DFT results

At the DFT-PBEsol level, ZrTi2N3 in P-3m1 shows a volume of the conventional unit cell (Z = 1) of 60.75 Å³ and a volume per atom of 10.13 Å³. According to DFT-r2SCAN, Ba2ZnTeO6 in Fm-3m, No. 225 has a cell volume (40 atoms) of 540.8 Å³. At the DFT (LDA) level, 1T-PdSe2 shows a cell volume (Z = 1) of 56.07 Å³ and a volume per atom of 18.69 Å³. At the rev-vdW-DF2 level, VSb3Te8 in R-3m, No. 166 shows a unit cell volume (hexagonal axes) of 1130 Å³ and a number of atoms in the cell of 36. At the r2SCAN+U level, Na3Fe3TiO8 in P2/m shows a cell volume V of 169.3 Å³ and a number of formula units Z of 1. At the DFT-HSE06 level, In5AlAs2P4 in P1 shows a cell volume (Z = 1) of 306.7 Å³. According to DFT-PBE, the lead titanium chromium oxide Pb2TiCrO6 in P4/mmm, No. 123 has a volume of the conventional unit cell (Z = 1) of 120.9 Å³. According to OFR2, NbAl3 in P4/mmm has a unit-cell volume of 65.13 Å³, a number of atoms in the cell of 4 and a volume per atom of 16.28 Å³. According to MACE-MPA-0 (machine-learned potential), SnGeO4 in Pmn21, No. 31 has a conventional cell volume of 133.6 Å³ and a number of formula units Z of 2. At the DFT-PBEsol level, Zr3SiO in Cmcm, No. 63 shows a volume of the conventional unit cell (20 atoms) of 321.8 Å³. At the DFT-PBE level, fcc Ru shows a volume of the conventional unit cell of 54.90 Å³ and a number of atoms in the cell of 4. At the DFT-r2SCAN level, CuTaO3 in R-3c shows a unit-cell volume (hexagonal axes) of 330.0 Å³ and a number of atoms in the cell of 30.